crystal & space group & method & average electron velocity over the first 50 nm at 300 kV/cm [10⁷ cm/s] & electron drift velocity v$_d$ at E = 300 kV/cm [10⁷ cm/s] \\
\hline
MgGa2SnN4 & I-42m & ensemble Monte Carlo (on r2SCAN's valleys corrected by HSE06) & 4.06 & 2.18 \\